Simulation summary

| Crystal | Method | Volume of the conventional unit cell [Å³] | Number of formula units Z | Volume per atom [Å³] |
|---|---|---|---|---|
| antiperovskite Ti3TlC | r²SCAN | 76.35 | 1 | 15.27 |